* copper diphosphide (No. 14): r2SCAN + spin-orbit coupling (remark: The undoped crystal's own electrons and holes change the coefficient by 10 μV/K or more up to 10¹⁸ per cm³ at 900 K, and the second set's often at heavier doping and lower temperature too. Those values hang on the gap, and on giving electrons and holes the same relaxation time. r2SCAN usually makes a gap too narrow. HSE06 gives these bands a gap of 1.52 eV) undoped Seebeck coefficient with scattering by density of states (600 K) -166 μV/K, undoped Seebeck coefficient with scattering by density of states (900 K) -108 μV/K
* CaBi$_2$O$_5$ (No. 63): r2SCAN + spin-orbit coupling (remark: The undoped crystal's own electrons and holes change the coefficient by 10 μV/K or more up to 10²¹ per cm³ at 300 K, up to 10²¹ at 600 K and up to 10²¹ at 900 K, and the second set's often at heavier doping and lower temperature too. Those values, of which some even have their sign reversed, hang on the overlap, and on giving electrons and holes the same relaxation time. r2SCAN can close a real gap. HSE06 gives these bands no gap) undoped Seebeck coefficient with scattering by density of states (600 K) 2 μV/K, undoped Seebeck coefficient with scattering by density of states (900 K) 4 μV/K
* CaCu$_2$O$_2$ (No. 141): r2SCAN + spin-orbit coupling undoped Seebeck coefficient with scattering by density of states (900 K) -888 μV/K
* HgCd$_2$Se$_2$S (No. 36): HSE06 + spin-orbit coupling undoped Seebeck coefficient with scattering by density of states (600 K) -927 μV/K, undoped Seebeck coefficient with scattering by density of states (900 K) -612 μV/K